DFT results

the ilmenite-type CaSnO₃ (0001)/hexagonal MoTe₂ (0001) interface was studied in r2SCAN+rVV10 with HSE06 band edges, where its VBO (CaSnO₃ − MoTe₂) equals -0.389 eV and its CBO (CaSnO₃ − MoTe₂) equals 3.21 eV.

Within r2SCAN+rVV10 with HSE06 band edges, the orthorhombic GdScO₃ (001)/cubic BAs (110) interface (remark: 4f levels left out) is found to have a VBO (GdScO₃ − BAs) of -4.53 eV and a CBO (GdScO₃ − BAs) of 0.00 eV.

Within r2SCAN+rVV10 with HSE06 band edges, the cubic SrZrO₃ (100)/cubic IrP₃ (100) interface is found to have a VBO (SrZrO₃ − IrP₃) of -2.31 eV and a CBO (SrZrO₃ − IrP₃) of 1.84 eV.

Within r2SCAN+rVV10 with HSE06 band edges, the rhombohedral SrCN₂ (011̄2)/tetragonal PbTiO₃ (100) interface is found to have a VBO (SrCN₂ − PbTiO₃) of 0.12 eV and a CBO (SrCN₂ − PbTiO₃) of 1.67 eV.